Within r2SCAN, amorphous Si93Ta7 oxide (remark: a learned potential made the glass) is found to have a formation energy of -2.910 eV/atom.
a-Si–Sc–Y–O (20.5 at.% Si, 10.4 at.% Sc, 5 at.% Y and 64.1 at.% O) was studied in r2SCAN (remark: a learned potential made the glass), where its formation energy equals -3.236 eV/atom.
amorphous Si80Mg20 oxide was studied in r2SCAN (remark: a learned potential made the glass), where its formation energy equals -2.902 eV/atom.
Within r2SCAN, a-Si–Y–Ta–O (25.3 at.% Si, 7.2 at.% Y, 1.7 at.% Ta and 65.8 at.% O) (remark: a learned potential made the glass) is found to have a formation energy of -3.075 eV/atom.